Computed values

crystal; space group; system; theory; remark; result
ZrHfB₃; Cmcm, orthorhombic; -; DFT-r2SCAN; -; resistivity × MFP, worst axis 24.1 ×10⁻¹⁶ Ω m²
Ti2GeN; R-3m; -; DFT-r2SCAN; -; "phonon-limited basal-plane resistivity at 300 K 25.43 μΩ cm; phonon resistivity ρph parallel to c at T = 300 K 47.24 μΩ cm; λe-ph 0.664; electronic mean free path ℓ at 300 K 3.648 nm"
Ni₂Co₂IrSi₁₀; R3m, rhombohedral; -; MACE-MPA-0 (machine-learned potential); -; "C44 53.00 GPa; polycrystalline Poisson's ratio ν (Hill average) 0.365; longitudinal acoustic velocity (polycrystalline average) 6.602 km s⁻¹; isotropic aggregate VS 3.044 km s⁻¹; Debye temperature from elastic constants 427.4 K"
Cu₂Pd₅Ni; Pbam, orthorhombic; -; DFT-r2SCAN; -; atomic volume 13.7 Å3/atom
CuNb3O8; P21/c; -; r²SCANh; -; formation enthalpy -2.59 eV atom⁻¹
Sc₄Ba₃O₉(101̄3) surface; P3̄1c, trigonal; -; DFT-r2SCAN; may be polar; surface energy σ 1.16 J/m^2
SnPd₁₄Mg; P4/mmm, tetragonal; -; DFT-r2SCAN; -; "orbital-resolved DOS at EF for Pd 4d (eV⁻¹ per Pd atom) 1.09; orbital-resolved DOS at EF for Sn 5s (eV⁻¹ per Sn atom) 0.086; orbital-resolved DOS at EF for Sn 5p (eV⁻¹ per Sn atom) 0.27"
ReSi₂O₁₅P₃; P1̄, triclinic; -; r²SCAN shifted to the HSE06 gap; -; "E_onset (direct absorption, α = 1/μm) 3.80 eV; theoretical onset–gap separation (E_onset − E_gap) 0.06 eV; E_onset (direct absorption, α = 10/μm) 4.61 eV; direct-transition absorption coefficient α(589 nm) 0.00 per μm; ideal solar cell efficiency for a 0.5 μm thick absorber with direct absorption only 0.2 %"
Mo₄Ta; I4/m, tetragonal; under biaxial strain of +2.4% in the (001) plane; CHGNet 0.3.0 (machine-learned potential); -; atomic volume 16.5 Å3/atom
Al2AsP; P-4m2; (100) surface, ending in AlP over AlAs, from the bulk band edges; DFT-r2SCAN; -; surface electron affinity χ 4.09 eV
SnCoSc; Pnma, orthorhombic; -; DFT-r2SCAN; -; "Vzz(Sc) -2.12 ×10²¹ V/m²; (Vxx − Vyy)/Vzz at the Sc site 0.49; modulus of the scandium nuclear quadrupole coupling e²Qq/h 11.3 MHz; highest zero-field quadrupole resonance frequency of the Sc nuclei 2.35 MHz; Vzz(Co) -4.87 ×10²¹ V/m²; (Vxx − Vyy)/Vzz at the Co site 0.60"
NpInMgCl₆; P3̄1c, trigonal; -; r²SCAN+rVV10; -; "Nv at 300 K 1.5e+21 cm^-3; ΔE to next VB (same spin) 0.00 eV; energy spacing ΔE between the α- and β-spin valence-band tops 0.91 eV"